Q: What does PBE give for the cadmium gold iodide Cd2AuI7 (space group I2_12_12_1)?
A: The unit cell volume is 6525 Å³, the number of atoms in the cell is 40 and the volume per atom is 163.1 Å³.

Task: estimate the AM05 result for B2 OsTi (space group Pm-3m).
Answer: unit cell volume (2 atoms) 28.56 Å³ and volume per atom 14.28 Å³

Q: What does r²SCAN give for FI3K2V (space group Immm)?
A: The unit cell volume (Z = 2) is 448.7 Å³.

Task: estimate the r²SCAN result for Cl8Li6V Suzuki phase.
Answer: unit cell volume (Z = 4) 1065 Å³ and volume per atom 17.74 Å³

Task: estimate the r2SCAN+rVV10 result for YBiZrO5 (space group R3m).
Answer: unit cell volume (hexagonal axes, 24 atoms) 319.2 Å³

Q: What does LDA give for t-LaO4V?
A: The unit cell volume (24 atoms) is 347.2 Å³ and the volume per atom is 14.47 Å³.

Q: What does r²SCAN give for La5Pt6 intermetallic (space group Cmmm)?
A: The unit cell volume (22 atoms) is 544.9 Å³ and the volume per atom is 24.77 Å³.

Q: What does r2SCAN+rVV10 give for C18Ca3F2 (space group Cm)?
A: The unit cell volume (46 atoms) is 466.9 Å³.

Task: estimate the PET-OMAD-S (machine-learned potential) result for the yttrium hafnium arsenide Y2HfAs3 (space group P-3m1).
Answer: unit cell volume (6 atoms) 131.5 Å³

Q: What does rVV10 give for the lead oxide Pb2O3 (space group P2_1/c)?
A: The unit cell volume (Z = 4) is 325.0 Å³.

Q: What does PET-OMAD-S (machine-learned potential) give for the lutetium tungsten nitride LuWN3 (space group P2_1/m)?
A: The unit cell volume is 142.1 Å³ and the number of formula units Z is 2.

Task: estimate the PBEsol result for Mg3Se2Te2Zn (space group R3m).
Answer: unit cell volume (hexagonal axes) 679.4 Å³, number of formula units Z 3 and volume per atom 28.31 Å³

Q: What does r²SCAN give for HfTiMn4 intermetallic (space group F-43m) (remark: doubtful)?
A: The unit cell volume is 329.4 Å³, the number of formula units Z is 4 and the volume per atom is 13.72 Å³.

Q: What does PET-OMAD-S (machine-learned potential) give for In4AlP3As2 (space group Imm2)?
A: The unit cell volume (20 atoms) is 506.5 Å³ and the volume per atom is 25.32 Å³.

Q: What does SG4 give for Cl5Fr2OW (space group I4mm)?
A: The unit cell volume is 560.9 Å³, the number of formula units Z is 2 and the volume per atom is 31.16 Å³.

Q: What does r²SCAN give for Fe2OsAl intermetallic (space group P4/nmm)?
A: The unit cell volume (Z = 2) is 101.2 Å³ and the volume per atom is 12.65 Å³.

Task: estimate the PBE result for ordered ZnS0.5Se0.5 (space group P3m1).
Answer: unit cell volume (4 atoms) 87.52 Å³

Q: What does LDA give for the platinum silver phosphide Pt5AgP (space group P4/mmm)?
A: The unit cell volume (7 atoms) is 104.9 Å³.

Task: estimate the PBEsol result for Pr2MnIr2 intermetallic (space group C2/m).
Answer: unit cell volume 394.0 Å³ and number of atoms in the cell 20

Q: What does r²SCAN give for GeSc2Se (space group Pmmn)?
A: The unit cell volume is 167.0 Å³ and the number of atoms in the cell is 8.

Q: What does r²SCAN give for TaMoRh2 intermetallic (space group P4/mmm)?
A: The unit cell volume (12 atoms) is 181.1 Å³.

Task: estimate the r²SCAN result for BN6Sc2Y3 (space group Cm).
Answer: unit cell volume (Z = 2) 313.2 Å³ and volume per atom 13.05 Å³

Q: What does r2SCAN+rVV10 give for antiperovskite OSnSr3?
A: The unit cell volume (5 atoms) is 134.3 Å³.

Task: estimate the PBEsol result for the zirconium vanadium copper germanide ZrVCu2Ge4 (space group P4mm).
Answer: unit cell volume 119.2 Å³ and number of formula units Z 1

Task: estimate the PBE result for BiMn2Sb (space group P-6m2).
Answer: unit cell volume 86.72 Å³ and number of formula units Z 1

Q: What does r2SCAN+U give for the iron ruthenium oxide Fe3RuO6 (space group R3)?
A: The unit cell volume (hexagonal axes) is 311.1 Å³ and the number of formula units Z is 3.

Q: What does r²SCAN give for HfTaAl2 (space group Cmmm)?
A: The unit cell volume (8 atoms) is 139.9 Å³.

Q: What does r²SCAN give for the thallium tantalum sulfide TlTaS3 (space group R3m)?
A: The unit cell volume (hexagonal axes, 15 atoms) is 351.4 Å³.

Q: What does PBEsol give for cubic perovskite Br3CsPb?
A: The unit cell volume is 203.5 Å³, the number of atoms in the cell is 5 and the volume per atom is 40.69 Å³.

Task: estimate the r²SCAN result for Ga4S4SeTe (space group Imm2).
Answer: unit cell volume 510.6 Å³ and number of formula units Z 2

Q: What does PBEsol give for SrCaVMnO6 (space group Pmmm) (remark: doubtful)?
A: The unit cell volume is 106.9 Å³, the number of formula units Z is 1 and the volume per atom is 10.69 Å³.

Task: estimate the r²SCAN result for ordered Si0.5Sn0.5 (space group Cm).
Answer: unit cell volume (12 atoms) 322.6 Å³ and volume per atom 26.89 Å³